Calculated properties

When Ti3TaCd2C2 (P3m1) is calculated with GAM, the volume of the unit cell (Z = 1) is 122.1 Å³.

We ran r2SCANh on RbAuS3 (C2/c) and found that its cell volume V is 571.6 Å³ and its number of formula units Z is 4.

When monoclinic Hf2SSe2Te (Pm) is calculated with PBE+D3(BJ), the unit cell volume is 150.8 Å³, the number of atoms in the cell is 6 and the volume per atom is 25.13 Å³.

When V5W3 (Cmmm) is calculated with DFT-r2SCAN, the conventional cell volume is 226.7 Å³ and the number of formula units Z is 2.

When Gd6WO12 (R-3) is calculated with DFT-r2SCAN, the volume of the unit cell (hexagonal axes) is 803.1 Å³, the number of formula units Z is 3 and the volume per atom is 14.09 Å³.

We ran DFT-r2SCAN on cubic PrMg (Pm-3m) and found that its cell volume (2 atoms) is 60.28 Å³ and its volume per atom is 30.14 Å³.

We ran DFT-PBE on MnFeNi6 (P4/mmm) and found that its unit cell volume is 90.11 Å³ and its number of formula units Z is 1.

We ran DFT-r2SCAN on hexagonal Ti3GeN2 (P6_3/mmc) and found that its cell volume V (Z = 2) is 139.2 Å³.

We ran DFT-r2SCAN on B2 ScP and found that its unit-cell volume (Z = 1) is 35.25 Å³.

When tetragonal Mg2ScAg (P4/mmm) is calculated with r2SCAN-L, the unit cell volume (Z = 1) is 82.03 Å³.

We ran DFT-PBE on cubic BaCl2 and found that its unit cell volume (Z = 4) is 403.9 Å³ and its volume per atom is 33.66 Å³.

When α-YAl3 is calculated with vdW-DF-cx, the unit cell volume (Z = 2) is 155.4 Å³.

When rhombohedral Rb3Mo2Br9 (R3m) is calculated with r2SCAN+rVV10, the cell volume V (hexagonal axes) is 1331 Å³ and the number of atoms in the cell is 42.

When tetragonal MnPdCo2 (P4mm) is calculated with DFT-PBE, the cell volume (Z = 2) is 101.9 Å³.

We ran SCAN on hexagonal ZnAl2B6 (P6/mmm) and found that its conventional cell volume (9 atoms) is 77.20 Å³.

We ran r2SCANh on monoclinic Li3TlO2 (C2) and found that its cell volume V is 286.3 Å³ and its number of atoms in the cell is 24.

We ran r2SCAN+rVV10 on GeSi2Te5 (P21/c) and found that its cell volume V is 1025 Å³ and its number of atoms in the cell is 32.

When cotunnite-type SnCl2 is calculated with r2SCAN0, the volume of the unit cell (12 atoms) is 337.9 Å³.

We ran DFT-r2SCAN on tetragonal Ca3Au2 (P4/mbm) and found that its volume of the unit cell (10 atoms) is 269.8 Å³ and its volume per atom is 26.98 Å³.

When PbFe2O4 (Ama2) is calculated with MACE-MPA-0 (machine-learned potential) (remark: not the ground state), the unit cell volume (Z = 4) is 468.3 Å³ and the volume per atom is 16.73 Å³.

When monoclinic CaSn(AsO4)2 (C2/m) is calculated with DFT-r2SCAN, the unit cell volume is 325.2 Å³ and the number of formula units Z is 2.

We ran DFT-r2SCAN on tetragonal La5Ag4Al (P4/mmm) and found that its unit cell volume is 277.0 Å³ and its number of atoms in the cell is 10.

We ran PET-MAD-S 1.6 (machine-learned potential) on rhombohedral Li6WO6 (R-3) and found that its conventional cell volume (hexagonal axes, Z = 3) is 379.0 Å³.

We ran PET-OMat-S (machine-learned potential) on zinc-blende GaAs (F-43m) and found that its cell volume (Z = 4) is 190.6 Å³.

When hexagonal WSe2 (P6_3/mmc) is calculated with HSE06+D3, the cell volume V is 113.6 Å³ and the number of atoms in the cell is 6.

When monoclinic Y2Sc3AlN6 (Cm) is calculated with DFT-PBEsol, the volume of the unit cell (24 atoms) is 286.3 Å³.

When BaCu2Al3 (P6/mmm) is calculated with DFT-r2SCAN, the conventional cell volume (6 atoms) is 115.1 Å³ and the volume per atom is 19.18 Å³.

When TiSi (P4/mmm) is calculated with SG4, the unit cell volume (2 atoms) is 28.11 Å³.

We ran DFT-r2SCAN on orthorhombic Ca3Zr2O7 (Cmc2_1) and found that its cell volume V is 647.0 Å³ and its number of formula units Z is 4.

When InAl2N3 (I-4m2) is calculated with DFT-PBE, the unit cell volume is 147.7 Å³, the number of formula units Z is 2 and the volume per atom is 12.31 Å³.

We ran HISS on Cs2RbCdF6 (C2/m) and found that its conventional cell volume (Z = 2) is 429.7 Å³.

When fluorite-type BaF2 is calculated with PET-OMAD-S (machine-learned potential), the cell volume is 233.4 Å³, the number of formula units Z is 4 and the volume per atom is 19.45 Å³.